Calculated properties

Au6Ag20Mg4La6Ca9Te15 (P4/mmm) by DFT (PBEsol) -> total magnetic moment 0.00 μB/formula unit
LuLiO2 (R-3m) by HSE06 hybrid DFT -> total spin moment 0.00 μB per formula unit